DFT results

formula; symmetry; system; method; result
La3Pd4Zn4; Immm; (011) surface, ending in LaZn over Pd; r2SCAN meta-GGA; WF 3.0 eV
CoYBa2O5; P2_1; -; r2SCAN+U; "average atomic basin volume of barium from Bader analysis 23.2 Å³; average atomic basin volume of yttrium from Bader analysis 12.7 Å³; average atomic basin volume of cobalt from Bader analysis 10.1 Å³; average atomic basin volume of oxygen from Bader analysis 15.7 Å³"